DFT results

r2SCAN with HSE06 band edges run on Rb2WO4 [C2/m], interstitial H, in the growth that favours it most finished: midgap formation energy = 0.96 eV
r2SCAN with HSE06 band edges run on tetragonal La4 O7 Se3 Si2 [I41/amd], H_i defect, at the chemical potential limit most favorable to the defect finished: midgap formation energy = 1.53 eV
r2SCAN with HSE06 band edges run on monoclinic Cu3 O1 P1 Se3 [Cm], Cr_Cu defect, 4b site (0.17, 0.28, 0.59), under growth conditions most favorable to the defect finished: midgap formation energy = 3.84 eV
r2SCAN with HSE06 band edges run on monoclinic Bi3 In1 Mo2 O12 [C2/c], Mo_In defect, at the chemical potential limit most favorable to the defect finished: midgap formation energy = -0.93 eV
r2SCAN+rVV10 with HSE06 band edges run on Cu2HgSnTe4 [I-42m], Cu on Hg's site, in the growth that favours it most finished: midgap formation energy = 0.20 eV
r2SCAN+rVV10 with HSE06 band edges run on β-gallium monoselenide [P63/mmc], V_Ga defect, at the chemical potential limit most favorable to the defect (remark: further charges may be stable) finished: midgap formation energy = 1.55 eV
r2SCAN with HSE06 band edges run on double perovskite Ba2ZnMoO6, Al_Zn defect, at the chemical potential limit most favorable to the defect (remark: further charges may be stable) finished: midgap formation energy = -0.86 eV
r2SCAN+rVV10 with HSE06 band edges run on trigonal molybdenum sulfoselenide [P-3m1], N_S defect, at the chemical potential limit most favorable to the defect finished: midgap formation energy = 1.30 eV
r2SCAN+rVV10 with HSE06 band edges run on monoclinic As1 In1 Se3 [C2/m], As_In defect, at the chemical potential limit most favorable to the defect (remark: further charges may be stable) finished: midgap formation energy = 0.01 eV
r2SCAN with HSE06 band edges run on monoclinic Ba3 P6 Si4 [P21/m], C_P defect, 4f site at (0.29, 0.0, 0.18), at the chemical potential limit giving the lowest defect formation energy finished: midgap formation energy = 2.60 eV
r2SCAN+rVV10 with HSE06 band edges run on zinc-blende indium monoarsenide, Cu_i defect, at the chemical potential limit most favorable to the defect finished: midgap formation energy = 0.84 eV
r2SCAN+rVV10 with HSE06 band edges run on monoclinic As1 Cu1 O4 [C2/m], Cl_O defect, 4i site at (0.15, 0, 0.59), in equilibrium with the host's decomposition products (remark: further charges may be stable) finished: midgap formation energy = 2.07 eV